Computed values

Within HSE06 hybrid DFT, Au$_5$Mg$_2$P$_2$ in P4/mmm is found to have a ΔE$_f$ of -0.15 eV per atom.